Calculated properties

| formula | space group | method | result |
|---|---|---|---|
| gamma-silicon nitride | Fd-3m | optB88-vdW | cell volume V 472.6 Å³; number of formula units Z 8 |
| CLi | Immm | WC | unit cell volume 93.82 Å³; number of formula units Z 4 |
| iron palladium | R-3m | PBEsol | conventional cell volume (hexagonal axes) 79.65 Å³; number of formula units Z 3; volume per atom 13.27 Å³ |
| AlAs₂Ga₂Sb | P3m1 | PET-OMAD-S (machine-learned potential) | conventional cell volume (6 atoms) 147.9 Å³; volume per atom 24.66 Å³ |
| CHf₃N₂ | P-3m1 | LDA | unit cell volume (Z = 1) 68.59 Å³; volume per atom 11.43 Å³ |
| γ′-tetrairon nitride | - | r2SCAN | unit cell volume 54.50 Å³; number of formula units Z 1 |
| CuGe₂Pt₃Sc₃ | P-62m | r2SCAN | unit-cell volume (9 atoms) 149.7 Å³ |
| Cu2ScGaO4 | P-3m1 | PBEsol | conventional cell volume 94.33 Å³; number of atoms in the cell 8 |